## Ru$_{2}$Sr$_{4}$O$_{9}$ in P321
r2SCAN and HSE06 results
highest electromechanical coupling k² in the thickness-shear mode: 0.0 %
maximum e$_{31}$,f: 0.08 C/m²
(e$_{31}$,f²/ε)_max: 0.05 GPa

## half-Heusler SnNiHf in F$\bar{4}$3m
r2SCAN meta-GGA results
highest electromechanical coupling k² in the thickness-shear mode: 0.0 %
maximum e$_{31}$,f: 0.07 C/m²
(e$_{31}$,f²/ε)_max: 0.02 GPa

## TaRuSrO$_{6}$ in P312
r2SCAN and HSE06 results
highest electromechanical coupling k² in the thickness-shear mode: 1.6 %
maximum e$_{31}$,f: 0.62 C/m²
(e$_{31}$,f²/ε)_max: 1.8 GPa